Simulation summary

crystal  space group  functional  remark  result
Mg3ZnF8  Immm  DFT (PBEsol)  -  unit-cell volume 267.5 Å³; number of formula units Z 2
Zn4SnTe5  I4/mmm  DFT (PBEsol)  -  unit-cell volume 487.7 Å³; number of formula units Z 2; volume per atom 24.39 Å³
BaBeAlI7  P21  r2SCAN+rVV10  -  unit-cell volume 866.2 Å³; number of atoms in the cell 20
yttrium orthoferrite  R3c  DFT (r2SCAN)  -  unit-cell volume (hexagonal axes, Z = 6) 348.6 Å³
B20 chromium monogermanide  -  HSE12  doubtful  unit-cell volume 132.4 Å³; number of atoms in the cell 8
NaAg2PS4  I-42m  DFT (r2SCAN)  -  unit-cell volume 359.4 Å³; number of formula units Z 2
Sm2Zn7  Cmcm  DFT (PBE)  -  unit-cell volume 664.9 Å³; number of atoms in the cell 36; volume per atom 18.47 Å³
Ag2GaBS4  I-4  PET-MAD-S 1.6 (machine-learned potential)  -  unit-cell volume 301.2 Å³; number of formula units Z 2; volume per atom 18.83 Å³